First-principles data

Ba<sub>2</sub>HfSe<sub>4</sub> (I4/mmm) by HSE06 hybrid DFT => calculated smallest direct gap 1.34 eV
KNb3Te6 (P-62m) by r2SCAN+rVV10 => mass density 5.49 g/cc, E<sub>coh</sub> per atom 4.30 eV atom⁻¹, density of states at the Fermi level 0.52 per eV per atom
PbNb<sub>2</sub>S<sub>4</sub> (R-3m) by r2SCAN meta-GGA => E<sub>f</sub> -1.1 eV atom⁻¹
NaCuZrS<sub>3</sub> (Cmcm) by r2SCAN+rVV10 => reaction energy for loss of solid sulfur 1.17 eV per S atom, first-step mass loss due to S release 3.5 %
K<sub>2</sub>PdAs<sub>2</sub> (Cmcm) by r2SCAN+rVV10 => mass density 4.05 g/cc, formation energy with respect to competing phases -68 meV per atom, E<sub>coh</sub> per atom 3.09 eV atom⁻¹
K3AlF6 (Fm-3m) by HSE06 hybrid DFT => calculated smallest direct gap 8.55 eV, mass density 2.68 g/cc, formation energy with respect to competing phases 16 meV per atom
Ge3Si2C (I-4m2) by DFT-LDA (remark: without LO-TO splitting) => highest Γ-point phonon frequency 548 1/cm
MnBO<sub>3</sub> (C2/c) by r2SCAN+U => maximum magnetic moment on an individual atom 3.42 μ_B, saturation magnetic polarisation J<sub>s</sub> 1.02 T, energy by which FM order is favored over the best competing order 9 meV per magnetic atom